Computed values

| formula | space group | functional | stiffness matrix element C11 [GPa] | stiffness matrix element C12 [GPa] | stiffness matrix element C13 [GPa] | stiffness matrix element C33 [GPa] | stiffness matrix element C44 [GPa] | stiffness matrix element C66 [GPa] |
|---|---|---|---|---|---|---|---|---|
| AlAu5Zn4 | No. 123 | r²SCAN | 143 | 134 | 133 | 148 | 51.4 | 51.2 |